Simulation summary

At the r2SCAN level, Ta8B3P in P422 shows a cell volume V of 168.9 Å³ and a number of formula units Z of 1. At the rVV10 level, borazine (BNH2) shows a cell volume V (48 atoms) of 440.3 Å³. At the LDA level, rock-salt vanadium nitride shows a cell volume V of 66.18 Å³, a number of atoms in the cell of 8 and a volume per atom of 8.273 Å³. According to optB86b-vdW, lead(II) oxide (PbO) in Pmn21 has a cell volume V of 75.16 Å³ and a number of atoms in the cell of 4.